Calculated properties

Cd3ZnO4 [Pm-3m, no. 221] was studied in SevenNet-l3i5 (machine-learned potential), where its unit cell volume equals 103.9 Å³, its number of formula units Z equals 1 and its volume per atom equals 12.99 Å³. Within r2SCAN+rVV10, Ni3InAl2 [P4/mmm] is found to have a unit cell volume (6 atoms) of 76.49 Å³ and a volume per atom of 12.75 Å³. Within PBE, wurtzite ZnSe [P63mc] is found to have a unit cell volume (Z = 2) of 94.01 Å³ and a volume per atom of 23.50 Å³. Sr4Hf3TiO12 [P-1] was studied in r2SCAN, where its unit cell volume equals 264.6 Å³ and its number of formula units Z equals 1. Ca2Hf3ZrIr4 [C222, no. 21] was studied in r2SCAN, where its unit cell volume equals 440.4 Å³, its number of atoms in the cell equals 20 and its volume per atom equals 22.02 Å³. Y2Mn2O7 [Fd-3m, no. 227] was studied in PBE+U, where its unit cell volume equals 1007 Å³, its number of atoms in the cell equals 88 and its volume per atom equals 11.44 Å³. Li2MnO2 [P-3m1] was studied in PBEsol, where its unit cell volume equals 45.48 Å³ and its number of atoms in the cell equals 5. Within PET-MAD-S 1.6 (machine-learned potential), Cu2GePSb [P4mm, no. 99] is found to have a unit cell volume (5 atoms) of 94.10 Å³ and a volume per atom of 18.82 Å³. Within HSE06, YHfRuAg [P4mm] is found to have a unit cell volume of 80.70 Å³, a number of formula units Z of 1 and a volume per atom of 20.18 Å³. Within r2SCAN+rVV10, AgCd2GaTe2S2 [Fmm2, no. 42] is found to have a unit cell volume of 877.8 Å³ and a number of formula units Z of 4. hcp Hf [P63/mmc, no. 194] was studied in PET-OMat-S (machine-learned potential), where its unit cell volume (2 atoms) equals 44.82 Å³. Within RPBE, hcp Ag [P63/mmc] is found to have a unit cell volume of 37.74 Å³ and a number of atoms in the cell of 2.